| Compound | Space group | Case | Functional | Remark | Result |
|---|---|---|---|---|---|
| tetragonal Ni3Pt4Sn intermetallic | I4/mmm | (101) slab, terminated by a half layer of Ni, with Pt beneath | r²SCAN | - | workfunction 4.86 eV |
| monoclinic Li3Y(BO3)2 | P21/c | - | r²SCAN | - | V_zz(Y) -6.32 ×10²¹ V/m²; asymmetry parameter of the electric field gradient at Y 0.82 |
| hexagonal La3MnFeS7 (lanthanum manganese iron sulfide) | P63 | - | r²SCAN | - | phonon contribution to the Helmholtz free energy (T = 50 K) 34 meV atom⁻¹; phonon contribution to the Helmholtz free energy (T = 100 K) 30 meV atom⁻¹; phonon contribution to the Helmholtz free energy (T = 200 K) 12 meV atom⁻¹; phonon contribution to the Helmholtz free energy (T = 298 K) -17 meV atom⁻¹; phonon contribution to the Helmholtz free energy (T = 600 K) -146 meV atom⁻¹; phonon contribution to the Helmholtz free energy (T = 1000 K) -378 meV atom⁻¹ |
| Y3Pt2Zn | P4/mmm | on the lattice of Y3Co2Zn | r²SCAN | - | mean nearest-neighbor separation 2.974 Å; average nearest-neighbor distance at the 8-coordinate Pt site 2.977 Å |
| orthorhombic PdAsS | Pca21 | - | r²SCAN | - | free-carrier plasma energy without interband screening 3.40 eV; minimum Drude plasma frequency over polarization directions 2.86 eV; lowest plasmon energy 20.03 eV; solar absorptance at zero transmittance 50 %; T_lum (film thickness 10 nm) 30 %; width of the hyperbolic region 0.00 eV |
| cubic Ga8As7N | F-43m | evaluated at temperature T = 300 K | r²SCAN | - | third- to second-order force ratio F_3/F_2 in percent at classical thermal displacements 16; Γ_4ph as a percentage of Γ_total for heat-carrying phonons 8; wave-like tunneling share of κ_L in percent 2 |
| orthorhombic TiPt5 intermetallic | Cmmm | - | r²SCAN | - | Im ε_inter at ħω = 3 eV 22; Im ε_inter at ħω = 5 eV 5.8 |
| monoclinic ordered Cd0.5Zn0.5Te | Cm | antisite Te on the Zn sublattice (TeZn), 2a (0.75, 0, 0.42) | DD-RSH-CAM | - | (2-/-) thermodynamic transition level above the valence band edge 1.42 eV; (2-/-) thermodynamic transition level below the conduction band edge 0.86 eV |
| orthorhombic ordered PbSe0.5Te0.5 | Pmm2 | uniaxially strained by +2.4% along [010], zero transverse strain | GGA-PBEsol | without LO-TO splitting | highest optical phonon frequency at Γ 83 cm⁻¹ |
| monoclinic SrPd2S4 (strontium palladium sulfide) | P21/m | - | r²SCAN | - | Fröhlich polaron constant α of conduction electrons 1.45; electron polaron binding energy 21 meV; effective mass of the electron polaron 0.97 m_0; hole Fröhlich parameter α_h 2.09; binding energy of the hole polaron 30 meV; hole polaron effective mass 2.2 m_0 |
| MgCdSeS | P1 | - | HSE06 | - | calculated energy band gap 2.42 eV |
| Tl2Te3 | C2/c | holes | HSE06 + spin-orbit coupling | - | thermoelectric power (TEP) at 600 K with doping of 1e+18 per cubic centimetre 597 μV/K; thermoelectric power (TEP) at 600 K with doping of 1e+19 per cubic centimetre 416 μV/K; thermoelectric power (TEP) at 600 K with doping of 1e+20 per cubic centimetre 237 μV/K; thermoelectric power (TEP) at 600 K with doping of 1e+21 per cubic centimetre 98 μV/K |
| tetragonal HfIr4Sn6 intermetallic | I-42m | - | r²SCAN | - | average interband ε₂ between 800 and 2500 nm 22 |
| orthorhombic NiRuIr intermetallic | Ama2 | 99Ru Mössbauer parameters | r²SCAN | - | Ru isomer shift relative to Ru metal -0.06 mm/s; signed quadrupole coupling constant (QCC) of Ru -0.15 mm/s; V_zz(Ru) -1.95 ×10²¹ V/m²; asymmetry parameter of the electric field gradient at Ru 0.55 |
| monoclinic C14H14Zr | Cc | - | r2SCAN+rVV10 | - | m_e* (DOS) 3.9 m_0; electron effective density of states (Nc) at 300 K 1.9e+20 per cm³; gap to the next-higher conduction band 0.09 eV; hole effective mass m_p* 32 m_0; hole density-of-states effective mass 14 m_0; effective DOS N_v (T = 300 K) 1.3e+21 per cm³ |
| Rb2BaSn2Te4 | C2/m | - | r2SCAN+rVV10 | - | Rb 4p PDOS per atom integrated over occupied states 6.0; occupied Rb 4p band center relative to the valence band maximum -11.69 eV; Ba 5p PDOS per atom integrated over occupied states 6.0; occupied Ba 5p band center relative to the valence band maximum -13.34 eV; Sn 5s PDOS per atom integrated over occupied states 1.7; occupied Sn 5s band center relative to the valence band maximum -6.45 eV |
| tetragonal Ni2CuAl intermetallic | I4/mmm | - | r²SCAN | - | shear modulus G 79 GPa; elastic modulus 207 GPa |
| SiTeSe | P21/m | (100) surface | r2SCAN+rVV10 | - | workfunction 5.08 eV |
| trigonal CsCo4Cl8 (cesium cobalt chloride) | P3 | - | r2SCAN+U+rVV10 | - | magnetization 0.18 T |
| PdAuCu3 | C2/c | - | r²SCAN | - | unit cell dimension a 4.484 Å; lattice parameter b 13.75 Å; c lattice constant 4.488 Å; density 12.20 g/cm³; mean nearest-neighbor separation 2.609 Å; conventional unit cell angle β 103.5 ° |
| Ra2MgCl6 | P21/c | at 300 K | r2SCAN+rVV10 | - | third- to second-order force ratio F_3/F_2 in percent at classical thermal displacements 21; Γ_4ph as a percentage of Γ_total for heat-carrying phonons 17; wave-like tunneling share of κ_L in percent 40 |
| amorphous ZrO2 | - | Re on Zr's site, mean over sites | HSE06 | this method failed its lab check; a learned potential made the glass | (2+/3+) thermodynamic transition level above the valence band edge 1.73 eV; (2+/3+) thermodynamic transition level below the conduction band edge 3.48 eV; (+/2+) thermodynamic transition level above the valence band edge 2.61 eV; (+/2+) thermodynamic transition level below the conduction band edge 2.60 eV; (0/+) thermodynamic transition level above the valence band edge 3.07 eV; donor ionization energy (0/+) 2.14 eV |
| BiOF | Pnma | at 300 K | r2SCAN+rVV10 | - | median speed of heat-carrying phonons along the lowest-κ direction 1.3 km/s; median relaxation time of heat-carrying phonons along the lowest-κ direction 3.2 ps |
| HfFe4Al8 | I4/mmm | - | r²SCAN | - | average partial charge on hafnium by Bader partitioning 1.39 e; average partial charge on iron by Bader partitioning -2.46 e; average partial charge on aluminum by Bader partitioning 1.06 e |